Q: What does MACE-MPA-0 (machine-learned potential) give for orthorhombic Ti₃Ir₂CoGa₂Al (Amm2)?
A: The volume of the conventional unit cell is 264.8 Å³, the number of atoms in the cell is 18 and the volume per atom is 14.71 Å³.

Q: What does r²SCAN+rVV10 give for monoclinic PbPtH₂F₈ (C2/m)?
A: The volume of the conventional unit cell (24 atoms) is 304.1 Å³.

Task: estimate the GGA-PBEsol result for monoclinic FeCo₃Pt (P2₁/m).
Answer: volume of the conventional unit cell (Z = 2) 116.6 Å³ and volume per atom 11.66 Å³

Q: What does r²SCAN give for tetragonal Cs₃Au₂Cl₃IBr (I4̄m2)?
A: The volume of the conventional unit cell is 770.4 Å³ and the number of atoms in the cell is 20.

Q: What does r²SCAN give for orthorhombic Y₃As₂Se (Immm)?
A: The volume of the conventional unit cell (12 atoms) is 293.0 Å³ and the volume per atom is 24.42 Å³.

Task: estimate the r²SCAN result for monoclinic BaZr₂IrTe₆ (C2/m).
Answer: volume of the conventional unit cell 689.8 Å³ and number of atoms in the cell 20

Task: estimate the r²SCAN result for monoclinic Mn₂FeAsO₆ (P2₁/c).
Answer: volume of the conventional unit cell 197.8 Å³ and number of formula units Z 2

Task: estimate the r²SCAN result for hexagonal ordered Ba₀.₅Ca₀.₅Te (P6₃/mmc).
Answer: volume of the conventional unit cell 302.7 Å³ and number of atoms in the cell 8

Task: estimate the BLYP result for tetragonal MgInAlSe₄ (I4̄).
Answer: volume of the conventional unit cell (Z = 2) 419.9 Å³

Task: estimate the r²SCAN result for alpha-Fe₂O₃ (R3̄c).
Answer: volume of the conventional unit cell (hexagonal axes, Z = 6) 298.8 Å³ and volume per atom 9.960 Å³

Q: What does r²SCAN give for orthorhombic Sr₂Ga₃Si₄ (Ibam)?
A: The volume of the conventional unit cell is 786.2 Å³ and the number of atoms in the cell is 36.

Task: estimate the r²SCAN result for RbK3S2 (P4mm).
Answer: volume of the conventional unit cell 196.9 Å³ and number of atoms in the cell 6

Q: What does MACE-MPA-0 (machine-learned potential) give for tetragonal Pb₂ZrTiO₆ (P4/mmm)?
A: The volume of the conventional unit cell is 137.8 Å³ and the number of atoms in the cell is 10.

Q: What does GGA-PBEsol give for tetragonal MgTi₂Rh₃ (P4/mmm)?
A: The volume of the conventional unit cell is 87.35 Å³ and the number of formula units Z is 1.

Q: What does HSE06+D3(BJ) give for S2I (C2/m)?
A: The volume of the conventional unit cell (12 atoms) is 304.8 Å³.

Q: What does optB88-vdW give for orthorhombic Nb₃AsP₂ (Fdd2)?
A: The volume of the conventional unit cell (48 atoms) is 811.6 Å³.

Q: What does r²SCAN+U give for orthorhombic Fe₂WO₆ (Pbcn)?
A: The volume of the conventional unit cell (36 atoms) is 381.2 Å³.

Q: What does HSE give for TiAg (I41/amd) (remark: doubtful)?
A: The volume of the conventional unit cell is 139.8 Å³ and the number of formula units Z is 4.

Q: What does r²SCAN+rVV10 give for monoclinic Ba₃Si₄P₆ (P2₁/m)?
A: The volume of the conventional unit cell is 624.8 Å³ and the number of atoms in the cell is 26.

Q: What does rev-vdW-DF2 give for orthorhombic NbAsS (Immm)?
A: The volume of the conventional unit cell is 214.3 Å³ and the number of atoms in the cell is 12.

Task: estimate the MACE-MPA-0 (machine-learned potential) result for tetragonal Au₃ZnAl₂ (P4/mmm).
Answer: volume of the conventional unit cell 98.18 Å³ and number of formula units Z 1

Q: What does r²SCAN give for BaNiIn (P63/mmc)?
A: The volume of the conventional unit cell (Z = 2) is 173.2 Å³.

Task: estimate the PET-OMAD-S (machine-learned potential) result for orthorhombic Zr₃VC₄ (Cmmm).
Answer: volume of the conventional unit cell 186.6 Å³, number of atoms in the cell 16 and volume per atom 11.66 Å³

Task: estimate the r²SCAN+rVV10 result for hexagonal Rb₃Os₂Br₉ (P6₃/mmc).
Answer: volume of the conventional unit cell (Z = 2) 835.5 Å³

Q: What does optPBE-vdW give for rhombohedral LaFeAl₄Ge₂ (R3̄m)?
A: The volume of the conventional unit cell (hexagonal axes, 24 atoms) is 478.4 Å³.

Task: estimate the GGA-PBEsol result for orthorhombic W₆MoRh (Cmmm).
Answer: volume of the conventional unit cell (16 atoms) 246.5 Å³ and volume per atom 15.41 Å³

Q: What does r²SCAN give for BaCuSb (P63/mmc)?
A: The volume of the conventional unit cell is 175.4 Å³ and the number of formula units Z is 2.

Task: estimate the r²SCAN result for trigonal CaPt₂ZnSi₂ (P3̄m1).
Answer: volume of the conventional unit cell 105.2 Å³ and number of formula units Z 1

Task: estimate the MACE-MPA-0 (machine-learned potential) result for trigonal GeSi₄C₄Sn (P3m1) (remark: doubtful: it relaxed to a cell whose proportions differ from the given one's by over 8%).
Answer: volume of the conventional unit cell 134.4 Å³ and number of formula units Z 1

Q: What does optB88-vdW give for tetragonal IrAgSn₄ (P4/mmm)?
A: The volume of the conventional unit cell is 145.4 Å³ and the number of atoms in the cell is 6.

Task: estimate the GGA-PBEsol result for orthorhombic Ag₃Sb (Pmm2).
Answer: volume of the conventional unit cell 75.36 Å³ and number of formula units Z 1

Q: What does CHGNet 0.3.0 (machine-learned potential) give for zinc-blende AlAs (F4̄3m)?
A: The volume of the conventional unit cell is 188.5 Å³ and the number of formula units Z is 4.